compound	space group	theory	result
Sr2ScBiO6	R-3	HSE06	volume of the conventional unit cell (hexagonal axes) 411.7 Å³; number of atoms in the cell 30; volume per atom 13.72 Å³
EuIn2As2	P63/mmc	r2SCAN0	volume of the conventional unit cell (10 atoms) 277.3 Å³
Be3Ga8GeSi2B2As16	P-4, #81	r²SCAN	conventional cell volume (Z = 1) 643.2 Å³
ScIn2AlN4	Cmmm, #65	PBEsol	unit cell volume 180.3 Å³; number of formula units Z 2; volume per atom 11.27 Å³
ScNi	Pm-3m	rev-vdW-DF2	unit-cell volume (Z = 1) 31.00 Å³
SrCdOSe	P63mc, #186	MACE-MPA-0 (machine-learned potential)	volume of the conventional unit cell (Z = 2) 189.3 Å³; volume per atom 23.66 Å³
Nb3PdPt6Au2	Cm	r²SCAN	unit-cell volume 769.0 Å³; number of atoms in the cell 48
Cu4OS	P-43m, #215	MACE-MPA-0 (machine-learned potential)	conventional cell volume 99.12 Å³; number of formula units Z 1
Al6SO2Se6	Imm2, #44	MACE-MPA-0 (machine-learned potential)	unit cell volume 721.7 Å³; number of formula units Z 2; volume per atom 24.06 Å³
ZrHfS3Te	P3m1, #156	rVV10	volume of the unit cell 151.2 Å³; number of atoms in the cell 6; volume per atom 25.21 Å³
dhcp Ag	-	PET-OMat-S (machine-learned potential)	unit cell volume 71.33 Å³; number of atoms in the cell 4
Cs2CaHgF6	Fm-3m, #225	WC	unit-cell volume (Z = 4) 747.4 Å³